First-principles data

With LDA, we obtain for Pb3SnS4 [Cmmm] a unit-cell volume (16 atoms) of 385.5 Å³.

Calculations on MoRu2B4 [Immm] with r²SCAN yield a unit-cell volume (14 atoms) of 129.4 Å³.